{"formula": "Nb3B2", "sg": "P4/mbm, #127", "case": "electron carriers", "xc": "r2SCAN with spin–orbit coupling", "remark": "The undoped crystal's own electrons and holes change the coefficient by 10 μV/K or more up to 10²¹ per cm³ at 300 K, up to 10²¹ at 600 K and up to 10²¹ at 900 K, and the second set's often at heavier doping and lower temperature too. Those values, of which some even have their sign reversed, hang on the overlap, and on giving electrons and holes the same relaxation time. r2SCAN can close a real gap", "S (600 K, doping 1e+18 cm⁻³) [uV/K]": 8, "S (600 K, doping 1e+19 cm⁻³) [uV/K]": 8, "S (600 K, doping 1e+20 cm⁻³) [uV/K]": 8, "S (600 K, doping 1e+21 cm⁻³) [uV/K]": 8}
{"formula": "Al2Te2S3", "sg": "C2/m", "case": "on the lattice of Ga2Te2S3", "xc": "rev-vdW-DF2", "directionally averaged hole effective mass (harmonic mean) [m_e]": 0.231}
{"formula": "Mg2VIr3", "sg": "Cmmm, #65", "xc": "r2SCAN meta-GGA", "first-neighbor distance r(V–Ir) [Å]": 2.56, "first-neighbor distance r(Mg–Ir) [Å]": 2.62}
{"formula": "Sc4GaCBi", "sg": "Cmcm", "xc": "r2SCAN meta-GGA", "absorptive part of the interband relative permittivity at 3 eV": 13, "absorptive part of the interband relative permittivity at 5 eV": 8.5}
{"formula": "K3Nd2SbTe6", "sg": "C2/m, #12", "xc": "r2SCAN+rVV10 shifted to the HSE06 gap", "remark": "4f levels left out", "calculated energy difference ΔE (absorption onset minus band gap) [eV]": 0.12, "E_onset (direct absorption, α = 10/μm) [eV]": 2.51, "linear absorption coefficient (direct transitions, 589 nm) [per μm]": 0.00, "limiting efficiency of a 0.5-micrometre-thick solar cell based on the direct absorption spectrum [%]": 12.4}
{"formula": "CaYIn4", "sg": "Pmmm, #47", "xc": "r2SCAN meta-GGA", "volume [A^3/atom]": 25.9}
{"formula": "ScHf2Pt3", "sg": "Pmmn, #59", "xc": "r2SCAN meta-GGA", "reflectance at 450 nm [%]": 30, "reflectance at 550 nm [%]": 45, "reflectance at 633 nm [%]": 51, "reflectance at 650 nm [%]": 51}
{"formula": "SiO2–GeO2 glass (89 mol% SiO2, 11 mol% GeO2)", "xc": "r2SCAN meta-GGA", "remark": "a learned potential made the glass", "static dielectric constant": 4.030}
{"formula": "Rb2AuSbS4", "sg": "Pbcm", "xc": "r2SCAN+rVV10", "antimony 5p occupation number per atom": 2.5, "sulfur 3p occupation number per atom": 4.8, "centroid of the occupied S 3p PDOS (E_VBM = 0) [eV]": -1.95}
{"formula": "NaCuSe", "sg": "P4/nmm, #129", "xc": "r2SCAN meta-GGA", "Frohlich constant for electrons": 0.625, "electron polaron binding energy Ep [meV]": 14, "polaronic electron mass [m_e]": 0.13, "hole polaron coupling constant (Froehlich alpha)": 1.59, "polaronic binding energy of a hole [meV]": 35, "m* (hole polaron) [m_e]": 0.96}
{"formula": "HfTa2C2", "sg": "P63mc", "case": "no spin", "xc": "r2SCAN meta-GGA", "calculated VBM–CBM gap [eV]": 0.00}
{"formula": "CaPt4In6", "sg": "P-6m2, #187", "xc": "r2SCAN meta-GGA", "CIE 1976 lightness": 85, "color coordinate a*": -1, "CIELAB b*": 15, "C*": 15}